First-principles data

Within r²SCAN+U, WP4O12 (C2/c) is found to have an electric field gradient (EFG) Vzz at tungsten nuclei of -26.0 ×10²¹ V/m² and a η of the EFG at W of 0.92.
IrLaBN (P4/nmm) was studied in DFT-r2SCAN, where its electric field gradient (EFG) Vzz at nitrogen nuclei equals -0.52 ×10²¹ V/m², its η of the EFG at N equals 0.00, its magnitude of the N quadrupole coupling constant equals 0.257 MHz and its highest ν_NQR(N) equals 0.193 MHz.
Within r²SCAN+rVV10, Cs2NaAcI6 (Fm-3m) is found to have an electric field gradient (EFG) Vzz at cesium nuclei of 0.00 ×10²¹ V/m², an electric field gradient (EFG) Vzz at sodium nuclei of 0.00 ×10²¹ V/m², an electric field gradient (EFG) Vzz at actinium nuclei of 0.00 ×10²¹ V/m², an electric field gradient (EFG) Vzz at iodine nuclei of 6.20 ×10²¹ V/m², a η of the EFG at I of 0.00 and a magnitude of the I quadrupole coupling constant of 103 MHz.
Within DFT-r2SCAN, Nb2Zr4C3S3 (C2/c) is found to have an electric field gradient (EFG) Vzz at niobium nuclei of 3.29 ×10²¹ V/m², a η of the EFG at Nb of 0.35, a magnitude of the Nb quadrupole coupling constant of 25.5 MHz and a highest ν_NQR(Nb) of 4.20 MHz.
Within DFT-r2SCAN, SnIn4La5 (P4/mmm) is found to have an electric field gradient (EFG) Vzz at tin nuclei of 13.7 ×10²¹ V/m² and a η of the EFG at Sn of 0.00.
ordered Sr0.5Ca0.5GeN2 (I-4) was studied in DFT-r2SCAN, where its electric field gradient (EFG) Vzz at strontium nuclei equals 8.09 ×10²¹ V/m², its η of the EFG at Sr equals 0.00, its magnitude of the Sr quadrupole coupling constant equals 59.7 MHz, its highest ν_NQR(Sr) equals 9.94 MHz, its electric field gradient (EFG) Vzz at calcium nuclei equals 5.56 ×10²¹ V/m² and its η of the EFG at Ca equals 0.00.
SnScCo2O6 (R3) was studied in r²SCAN+U, where its electric field gradient (EFG) Vzz at scandium nuclei equals 1.45 ×10²¹ V/m², its η of the EFG at Sc equals 0.00, its magnitude of the Sc quadrupole coupling constant equals 7.73 MHz, its highest ν_NQR(Sc) equals 1.66 MHz, its electric field gradient (EFG) Vzz at tin nuclei equals 4.41 ×10²¹ V/m² and its η of the EFG at Sn equals 0.00.
InGe6Te8 (R-3) was studied in r²SCAN+rVV10, where its electric field gradient (EFG) Vzz at indium nuclei equals 0.01 ×10²¹ V/m², its electric field gradient (EFG) Vzz at germanium nuclei equals -3.94 ×10²¹ V/m², its η of the EFG at Ge equals 0.80, its magnitude of the Ge quadrupole coupling constant equals 18.7 MHz and its highest ν_NQR(Ge) equals 2.94 MHz.
Within DFT-r2SCAN, ZnTi6C (R-3) is found to have an electric field gradient (EFG) Vzz at titanium nuclei of -5.03 ×10²¹ V/m², a η of the EFG at Ti of 0.18, a magnitude of the Ti quadrupole coupling constant of 30.0 MHz, a highest ν_NQR(Ti) of 6.42 MHz, an electric field gradient (EFG) Vzz at zinc nuclei of 0.45 ×10²¹ V/m² and a η of the EFG at Zn of 0.00.
Rb3I2Br (P-3m1) was studied in r²SCAN+rVV10, where its electric field gradient (EFG) Vzz at iodine nuclei equals 1.66 ×10²¹ V/m², its η of the EFG at I equals 0.00, its magnitude of the I quadrupole coupling constant equals 27.7 MHz, its highest ν_NQR(I) equals 8.30 MHz, its electric field gradient (EFG) Vzz at bromine nuclei equals -1.73 ×10²¹ V/m² and its η of the EFG at Br equals 0.00.
Within DFT-r2SCAN, YBa2B18 (P4/mmm) is found to have an electric field gradient (EFG) Vzz at barium nuclei of 0.11 ×10²¹ V/m², a η of the EFG at Ba of 0.00, a magnitude of the Ba quadrupole coupling constant of 0.601 MHz, a highest ν_NQR(Ba) of 0.300 MHz, an electric field gradient (EFG) Vzz at yttrium nuclei of -0.40 ×10²¹ V/m² and a η of the EFG at Y of 0.00.
Within DFT-r2SCAN, Ba8Sn2P (C2/m) is found to have an electric field gradient (EFG) Vzz at tin nuclei of 8.83 ×10²¹ V/m², a η of the EFG at Sn of 0.68, an electric field gradient (EFG) Vzz at phosphorus nuclei of 1.99 ×10²¹ V/m² and a η of the EFG at P of 0.43.